Simulation summary

Compound  Space group  Method  Result
AgIn(SeO₃)₂  Pnma  r2SCAN  electron density of states mass 0.93 m_e; effective density of conduction states at 300 K 2.2e+19 per cm³; distance to the next conduction band 0.14 eV; hole mass 5.9 m_e; hole density of states mass 11 m_e; effective density of valence states at 300 K 9.5e+20 per cm³
K₂Cu₂PdCl₆  C2/m  r²SCAN+rVV10  electron density of states mass 4.8 m_e; effective density of conduction states at 300 K 2.7e+20 per cm³; distance to the next conduction band 3.27 eV; hole mass 7.3 m_e; hole density of states mass 7.2 m_e; effective density of valence states at 300 K 4.9e+20 per cm³
K₂TiSi₆O₁₅  P2₁  r2SCAN  electron density of states mass 23 m_e; effective density of conduction states at 300 K 2.7e+21 per cm³; distance to the next conduction band 0.00 eV; hole mass 9.5 m_e; hole density of states mass 9.6 m_e; effective density of valence states at 300 K 7.4e+20 per cm³
C₁₀H₁₈Cl₃N₂O₅Tb  P1̄  r²SCAN+rVV10  electron density of states mass 4.6 m_e; effective density of conduction states at 300 K 2.5e+20 per cm³; distance to the next conduction band 0.06 eV; hole mass 7.7 m_e; hole density of states mass 8.4 m_e; effective density of valence states at 300 K 6.1e+20 per cm³
Ti₂NiPdGe₂  Pm  r2SCAN  electron density of states mass 1.1 m_e; effective density of conduction states at 300 K 2.8e+19 per cm³; distance to the next conduction band 0.18 eV; hole mass 1.6 m_e; hole density of states mass 2.6 m_e; effective density of valence states at 300 K 1e+20 per cm³
SiAs4Se8  F-43m  r²SCAN+rVV10  electron density of states mass 0.57 m_e; effective density of conduction states at 300 K 1.1e+19 per cm³; distance to the next conduction band 1.01 eV; hole mass 0.54 m_e; hole density of states mass 2.5 m_e; effective density of valence states at 300 K 9.8e+19 per cm³
NaLi₃Np₂Se₆  C2/m  r2SCAN  electron density of states mass 14 m_e; effective density of conduction states at 300 K 1.3e+21 per cm³; distance to the next conduction band of its spin 0.07 eV; hole mass 1.8 m_e; hole density of states mass 4.3 m_e; effective density of valence states at 300 K 2.2e+20 per cm³
Ag₂HgICl₃  Cm  r²SCAN+rVV10  electron density of states mass 0.41 m_e; effective density of conduction states at 300 K 6.7e+18 per cm³; distance to the next conduction band 1.80 eV; hole mass 1.9 m_e; hole density of states mass 4.9 m_e; effective density of valence states at 300 K 2.7e+20 per cm³
C₁₂H₁₂FeO₆  P2₁/c  r²SCAN+rVV10  electron density of states mass 3.9 m_e; effective density of conduction states at 300 K 1.9e+20 per cm³; distance to the next conduction band of its spin 0.00 eV; distance to the conduction bottom of the other spin 0.12 eV; hole mass 1.3 m_e; hole density of states mass 5.0 m_e
C₁₉H₁₅N₃O₂  P1̄  r²SCAN+rVV10  electron density of states mass 4.9 m_e; effective density of conduction states at 300 K 2.7e+20 per cm³; distance to the next conduction band 0.17 eV; hole mass 17 m_e; hole density of states mass 9.1 m_e; effective density of valence states at 300 K 6.8e+20 per cm³
Cs2(OH)At  P21/m  r²SCAN+rVV10  electron density of states mass 0.33 m_e; effective density of conduction states at 300 K 4.8e+18 per cm³; distance to the next conduction band 0.89 eV; hole mass 1.2 m_e; hole density of states mass 3.0 m_e; effective density of valence states at 300 K 1.3e+20 per cm³
C₁₀H₁₁N₃O₅  P1̄  r²SCAN+rVV10  electron density of states mass 15 m_e; effective density of conduction states at 300 K 1.5e+21 per cm³; distance to the next conduction band 0.04 eV; hole mass 5.1 m_e; hole density of states mass 6.9 m_e; effective density of valence states at 300 K 4.5e+20 per cm³
LaPtO₃  Pbcm  r2SCAN  electron density of states mass 5.6 m_e; effective density of conduction states at 300 K 3.3e+20 per cm³; distance to the next conduction band of its spin 0.47 eV; hole mass 5.5 m_e; hole density of states mass 14 m_e; effective density of valence states at 300 K 1.3e+21 per cm³
Ca₂AgHgF₈  P1̄  r2SCAN  electron density of states mass 28 m_e; effective density of conduction states at 300 K 3.7e+21 per cm³; distance to the next conduction band of its spin 1.86 eV; hole mass 24 m_e; hole density of states mass 15 m_e; effective density of valence states at 300 K 1.4e+21 per cm³
SrSc₂(SeO₃)₄  P1̄  r2SCAN  electron density of states mass 5.5 m_e; effective density of conduction states at 300 K 3.2e+20 per cm³; distance to the next conduction band 0.12 eV; hole mass 2.6 m_e; hole density of states mass 3.0 m_e; effective density of valence states at 300 K 1.3e+20 per cm³
Sr₂InNbO₆  C2/m  r2SCAN  electron density of states mass 0.83 m_e; effective density of conduction states at 300 K 1.9e+19 per cm³; distance to the next conduction band 0.10 eV; hole mass 2.5 m_e; hole density of states mass 6.1 m_e; effective density of valence states at 300 K 3.8e+20 per cm³